Calculated properties

[r²SCAN + spin-orbit coupling] La2Te3 in Pnma: spin splitting of the valence band = 0.00 meV, VB spin-splitting coefficient α = 0.00 eV Å, SOC-induced conduction-band spin splitting = 0.00 meV, conduction-band spin-splitting coefficient α = 0.00 eV Å
[r²SCAN + spin-orbit coupling] BaLu₂O₄ in Pnma: spin splitting of the valence band = 0.00 meV, VB spin-splitting coefficient α = 0.00 eV Å, SOC-induced conduction-band spin splitting = 0.00 meV, conduction-band spin-splitting coefficient α = 0.00 eV Å
[r²SCAN + spin-orbit coupling] C8H6N3NaO2 in C2/c: spin splitting of the valence band = 0.00 meV, VB spin-splitting coefficient α = 0.00 eV Å, SOC-induced conduction-band spin splitting = 0.00 meV, conduction-band spin-splitting coefficient α = 0.00 eV Å
[r²SCAN + spin-orbit coupling] MgHfMoO₆ in P4₂nm: spin splitting of the valence band = 0.00 meV, SOC-induced conduction-band spin splitting = 10 meV
[r²SCAN + spin-orbit coupling] Cs₃Rb₂CuSb₂ in R3̄m: spin splitting of the valence band = 0.00 meV, VB spin-splitting coefficient α = 0.00 eV Å, SOC-induced conduction-band spin splitting = 0.00 meV, conduction-band spin-splitting coefficient α = 0.00 eV Å
[r²SCAN + spin-orbit coupling] Rb₂KZrOF₅ in I4mm: spin splitting of the valence band = 4 meV, SOC-induced conduction-band spin splitting = 0.00 meV
[r²SCAN + spin-orbit coupling] RaNH in I4mm: spin splitting of the valence band = 0.00 meV, SOC-induced conduction-band spin splitting = 2 meV, conduction-band spin-splitting coefficient α = 0.16 eV Å
[r²SCAN + spin-orbit coupling] C₁₀H₁₁N₃O in Cc: spin splitting of the valence band = 0.00 meV, SOC-induced conduction-band spin splitting = 0.00 meV
[r²SCAN + spin-orbit coupling] Na₃Sr₃BiSb₂ in P6̄2m: spin splitting of the valence band = 0.00 meV, SOC-induced conduction-band spin splitting = 0.00 meV
[r²SCAN + spin-orbit coupling] C₈H₁₆N₂O₄ in P2₁: spin splitting of the valence band = 2 meV, SOC-induced conduction-band spin splitting = 0.00 meV
[r²SCAN + spin-orbit coupling] Rb3As5O9 in P31m: spin splitting of the valence band = 0.00 meV, SOC-induced conduction-band spin splitting = 0.00 meV, conduction-band spin-splitting coefficient α = 0.09 eV Å